Simulation summary

crystal	space group	functional	remark	result	experiment
cubic LiZnN	F$\bar{4}$3m	DFT (r2SCAN)	-	density 4.98 g/cm³; energy above competing phases -96 meV/atom; cohesive energy 3.00 eV/atom	density 4.61 g/cm³ (antifluorite type)
monoclinic SiSe	P2$_{1}$/c	r2SCAN+rVV10	-	density 3.63 g/cm³; cohesive energy 4.09 eV/atom	-
cubic LiRhNiIn	F$\bar{4}$3m	DFT (r2SCAN)	-	density 8.399 g/cm³; mean distance to the nearest neighbour 2.630 Å; lattice constant a 6.074 Å; mean distance from the Li site to its 8 nearest neighbours 2.630 Å	-
a-Hf-Zr-Y-O (cation ratio Hf:Zr:Y = 61:32:7)	-	r2SCAN+rVV10	a learned potential made the glass	density 7.989 g/cm³; Young's modulus 151.937 GPa; mean coordination of the cations 6.527; mean bond length 2.132 Å; formation energy -3.720 eV/atom	-